DFT results

Crystal & Symmetry & Functional & Result \\
\hline
Ruddlesden-Popper SrSm$_{2}$Al$_{2}$O$_{7}$ & - & r2SCAN shifted to the HSE06 gap & refractive index at long wavelengths 1.93; electronic permittivity 3.73; refractive index at 589 nm 1.96; birefringence at long wavelengths 0.030; birefringence at 589 nm 0.030; Abbe number 52 \\
Al1 Ti1 V2 & F-43m, No. 216 & r2SCAN & magnetisation 0.024 T; spin polarisation at Fermi level 30 % \\
Nb2 Os1 & P-3m1, No. 164 & HSE06 & lowest optical phonon at the zone centre (negative if imaginary) 149.7 cm⁻¹ \\
ClF·HF & P21 & rev-vdW-DF2 & formation energy -1.04 eV per atom \\